PBEsol predicts that pyrochlore Ru$_2$Bi$_2$O$_7$ has a unit cell volume (Z = 8) of 1076 Å³.
PBEsol gives Nb$_2$NiO$_6$ (P4$_2$/mnm, No. 136) a unit cell volume (18 atoms) of 199.6 Å³.
r2SCAN predicts that CuTa$_2$ (P2$_1$/m, No. 11) has a unit cell volume of 95.64 Å³, a number of formula units Z of 2 and a volume per atom of 15.94 Å³.
HSE06 gives CrB$_3$ (R$\bar{3}$m, No. 166) a unit cell volume (hexagonal axes, 24 atoms) of 185.0 Å³.